Simulation summary

* Cu2Ga2Se3Te (space group C2), +3.6% shear strain between [100] and [010]: HSE06 computed direct gap Eg,dir 1.255 eV, total energy per atom referenced to zero strain 3.835 meV/atom, shear stress 1.452 GPa
* MgCd2HgTe4 (space group P-42m): r²SCAN (remark: without LO-TO splitting) top zone-centre optical mode 246 cm-1
* rhombohedral Bi2Pd15Sr2 (space group #166): r²SCAN electronic density of states at the Fermi level N(EF) 0.96 per eV per atom
* MnRhGe (space group Pnma): r²SCAN Fermi-level DOS projected onto Mn 3d orbitals (per eV per Mn atom) 0.25, Fermi-level DOS projected onto Rh 4d orbitals (per eV per Rh atom) 0.23, Fermi-level DOS projected onto Ge 4s orbitals (per eV per Ge atom) 0.032, Fermi-level DOS projected onto Ge 4p orbitals (per eV per Ge atom) 0.21
* Ba2MgIn3 (space group Cm), at 0.5 GPa: r²SCAN a 12.22 angstrom, lattice constant b 5.214 angstrom, lattice parameter c 8.597 angstrom, ρ_calc 5.468 g/cm³, avg. NN distance rNN 3.196 angstrom, minimum distance from Ba to its nearest neighbors 3.553 angstrom
* tetragonal InBa (space group #139): r²SCAN elastic tensor component C11 49.1 GPa, elastic tensor component C12 9.1 GPa, elastic tensor component C13 18.4 GPa, elastic tensor component C33 43.4 GPa, elastic tensor component C44 13.3 GPa, elastic tensor component C66 11.4 GPa
* monoclinic Rb5SiO5H (space group #12): r²SCAN (remark: without LO-TO splitting) top zone-centre optical mode 3785 cm-1
* rhombohedral RhSr2P (space group #160): r2SCAN+rVV10 exfoliation energy per unit area 51.4 meV Å⁻², exfoliation energy per atom 192 meV/atom, N(EF) of the monolayer 0.45 per eV per atom, work function of the layer 3.09 eV, net magnetisation M of the isolated layer 0.50 μB per formula unit
* orthorhombic Ga3ThCa (space group #63): r²SCAN imaginary part of the dielectric constant due to interband transitions at 3 eV 11, imaginary part of the dielectric constant due to interband transitions at 5 eV 8.8
* rhombohedral Al3C (space group #166), non-spin-polarized: r²SCAN average volume per atom 15.5 Å^3/atom
* Y6IrTe2 (space group P-62m): r2SCAN+rVV10 ρ_calc 6.78 g/cm³
* ZrNb3C4 (space group R-3m): r²SCAN shear modulus G 205 GPa, Young's modulus of elasticity 498 GPa